Calculated properties

According to DFT (r2SCAN), ScPtBi [F-43m] has an energy above hull (E_hull) of 0.0 meV per atom, a cohesive energy per atom of 5.05 eV atom⁻¹, a DOS at the Fermi level of 0.008 per eV per atom, an unrenormalized Sommerfeld coefficient γ_0 of 0.054 mJ/(mol K²), a volumetric mass density of 10.92 g/cm^3 and a ΔE_f with SOC of -0.994 eV atom⁻¹.

According to DFT (r2SCAN), Zr2Ta3Ga4 [P21/c] has an energy above hull (E_hull) of 0.0 meV per atom, a cohesive energy per atom of 5.71 eV atom⁻¹, a DOS at the Fermi level of 0.49 per eV per atom, an unrenormalized Sommerfeld coefficient γ_0 of 10.44 mJ/(mol K²), a volumetric mass density of 10.5 g/cm^3 and a ΔE_f with SOC of -0.535 eV atom⁻¹.

According to DFT (r2SCAN), SrRuRh2Ga4 [R-3m] has an energy above hull (E_hull) of 51 meV per atom, a cohesive energy per atom of 4.38 eV atom⁻¹, a DOS at the Fermi level of 0.26 per eV per atom, an unrenormalized Sommerfeld coefficient γ_0 of 4.88 mJ/(mol K²) and a volumetric mass density of 7.88 g/cm^3.

At the DFT (r2SCAN) level, Ca2Ag5Zn2 [P4/mmm, #123] shows an energy above hull (E_hull) of 59 meV per atom, a cohesive energy per atom of 2.57 eV atom⁻¹, a DOS at the Fermi level of 0.36 per eV per atom, an unrenormalized Sommerfeld coefficient γ_0 of 7.74 mJ/(mol K²) and a volumetric mass density of 6.87 g/cm^3.

According to DFT (r2SCAN), Ti5MoRu4 [P4/mmm, #123] has an energy above hull (E_hull) of 25 meV per atom, a cohesive energy per atom of 6.10 eV atom⁻¹, a DOS at the Fermi level of 0.51 per eV per atom, an unrenormalized Sommerfeld coefficient γ_0 of 12.1 mJ/(mol K²) and a volumetric mass density of 8.37 g/cm^3.

According to DFT (r2SCAN), Zr6PtSb2 [P-62m, #189] has an energy above hull (E_hull) of 0.0 meV per atom, a cohesive energy per atom of 5.81 eV atom⁻¹, a DOS at the Fermi level of 0.65 per eV per atom, an unrenormalized Sommerfeld coefficient γ_0 of 13.77 mJ/(mol K²), a volumetric mass density of 8.26 g/cm^3 and a ΔE_f with SOC of -0.822 eV atom⁻¹.

At the DFT (r2SCAN) level, CuGe3As4 [Pmn2_1, #31] shows an energy above hull (E_hull) of 74 meV per atom, a cohesive energy per atom of 3.37 eV atom⁻¹, a DOS at the Fermi level of 0.17 per eV per atom, an unrenormalized Sommerfeld coefficient γ_0 of 3.20 mJ/(mol K²) and a volumetric mass density of 5.38 g/cm^3.

According to DFT (r2SCAN), Ti2Co3Zn2 [R-3m, #166] has an energy above hull (E_hull) of 116 meV per atom, a cohesive energy per atom of 3.96 eV atom⁻¹, a DOS at the Fermi level of 0.56 per eV per atom, an unrenormalized Sommerfeld coefficient γ_0 of 9.24 mJ/(mol K²) and a volumetric mass density of 7.20 g/cm^3.